Crystal & Symmetry & Method & Remark & Result \\
\hline
intermetallic Pt$_6$Cu$_5$Al & Cmmm & DFT-r2SCAN & - & volume of the unit cell 325.0 Å³; number of formula units Z 2; volume per atom 13.54 Å³ \\
V2AlO6 & C2/m & SevenNet-l3i5 (machine-learned potential) & doubtful: it relaxed to a cell whose proportions differ from the given one's by over 8% & volume of the unit cell 245.6 Å³; number of atoms in the cell 18 \\
InGa$_2$N$_3$ (indium gallium nitride) & Cm & PET-OMAD-S+D3(BJ) (machine-learned potential) & - & volume of the unit cell 299.4 Å³; number of atoms in the cell 24 \\
CdHf$_3$N$_4$ (cadmium hafnium nitride) & Pm$\bar{3}$m & mBEEF & - & volume of the unit cell (8 atoms) 93.91 Å³ \\
ordered Hf$_{0.5}$Zr$_{0.5}$GeO$_4$ & Pm & DFT-PBE & - & volume of the unit cell (12 atoms) 136.0 Å³; volume per atom 11.33 Å³ \\
CaBeSe$_2$ (calcium beryllium selenide) & I$\bar{4}$2d & PET-OMAD-S (machine-learned potential) & - & volume of the unit cell (Z = 4) 341.4 Å³; volume per atom 21.33 Å³ \\
Sr$_2$Pd$_4$ZnSi$_3$ (strontium palladium zinc silicide) & P$\bar{4}$m2 & DFT-r2SCAN & - & volume of the unit cell (Z = 1) 187.4 Å³ \\
TlCo$_2$PtO$_6$ (thallium cobalt platinum oxide) & Cmcm & DFT-r2SCAN & - & volume of the unit cell (Z = 4) 569.2 Å³; volume per atom 14.23 Å³ \\
diamond cubic Si & Fd-3m & DFT-r2SCAN & - & volume of the unit cell (8 atoms) 160.9 Å³ \\
intermetallic IrRh$_6$Cd & P4/mmm & PET-OMAD-S (machine-learned potential) & - & volume of the unit cell (Z = 1) 113.0 Å³; volume per atom 14.12 Å³ \\
CdMg$_2$ZnTe$_4$ (cadmium magnesium zinc telluride) & P$\bar{4}$2m & DFT-PBEsol & - & volume of the unit cell 257.3 Å³; number of formula units Z 1 \\
Cl2 F2 Tc1 & P$\bar{4}$2$_1$m & DFT-r2SCAN & - & volume of the unit cell (10 atoms) 188.9 Å³ \\
KSe4S5 & P-1 & r²SCAN+rVV10 & - & volume of the unit cell (20 atoms) 535.0 Å³ \\
Zn3Mo2N4 & P3m1 & DFT-r2SCAN & - & volume of the unit cell (18 atoms) 198.2 Å³; volume per atom 11.01 Å³ \\
Li18Si3Ge5 & P3m1 & DFT-PBE & - & volume of the unit cell (26 atoms) 404.2 Å³ \\
Fr4TlBr5 & I4 & DFT-r2SCAN & - & volume of the unit cell 980.2 Å³; number of formula units Z 2; volume per atom 49.01 Å³ \\